DFT results

crystal; space group; functional; result
monoclinic Hf3Te5; C2/m; r2SCAN+rVV10; enthalpy of formation -0.89 eV atom⁻¹
monoclinic Au3O4; P2_1/c; HSE06 hybrid DFT; largest absolute integrated magnetization in any Au atomic sphere 0.23 μB